DFT results

Calculations on AlGa2PBi2 in I-4m2 with r2SCAN yield a unit cell volume (Z = 2) of 332.9 Å³ and a volume per atom of 27.74 Å³.

Calculations on CrCoO4H2 in P-3m1 with r2SCAN+rVV10 yield a unit cell volume (Z = 1) of 63.36 Å³ and a volume per atom of 7.920 Å³.

Calculations on GaY2CaO in P4/mmm with LDA yield a unit cell volume (Z = 1) of 97.65 Å³ and a volume per atom of 19.53 Å³.

Calculations on Mg2HfTaN4 in P2/m with r2SCAN yield a unit cell volume (8 atoms) of 86.04 Å³.

With PBE, we obtain for WNbCN in Pmm2 a unit cell volume of 42.98 Å³, a number of formula units Z of 1 and a volume per atom of 10.75 Å³.

With LDA, we obtain for WSeTe in P-3m1 a unit cell volume (Z = 2) of 131.2 Å³ and a volume per atom of 21.87 Å³.

Calculations on Zn3MgO2S2 in Pmm2 with HISS yield a unit cell volume (8 atoms) of 107.2 Å³.

With r2SCAN+rVV10, we obtain for C14H8N2O9Ru3 in P-1 a unit cell volume of 898.6 Å³, a number of atoms in the cell of 72 and a volume per atom of 12.48 Å³.

Calculations on Mn2Cd2SeTe3 in P3m1 with HSE03 (remark: not the ground state) yield a unit cell volume (8 atoms) of 259.4 Å³.

With r2SCAN, we obtain for Co12Sc2Si7 in P-6 a unit cell volume of 249.3 Å³ and a number of formula units Z of 1.

Calculations on AlPd8Fe2 in C2/m with EAM (force field) yield a unit cell volume of 315.5 Å³ and a number of atoms in the cell of 22.

Calculations on Rh7Nb in Fm-3m with PBEsol yield a unit cell volume (Z = 4) of 444.7 Å³.